Computed values

With r²SCAN + spin-orbit coupling, we obtain for Fe$_6$CoIr in P4/mmm a Co orbital moment for magnetization along the c axis of 0.071 μB and a local orbital moment on Co for spin quantisation along the a axis of 0.071 μB.

Calculations on ordered Hf$_{0.5}$Zr$_{1.5}$Co in Fmm2 with r²SCAN + spin-orbit coupling yield a Co orbital moment for magnetization along the c axis of 0.038 μB.